DFT results

Q: What does r²SCAN with independent particles and HSE06's gap give for BaYCuS$_3$ [Cmcm] (gap: HSE06, wavelength: 589, thickness: 500)?
A: The polarization-dependent absorption edge shift is 0.46 eV, the optical absorption coefficient α at 589 nm is 0.00 per μm, the theoretical maximum solar cell efficiency for a film 500 nm thick is 5.7 % and the high-frequency dielectric constant ε$_∞$ in the independent-particle approximation is 5.76.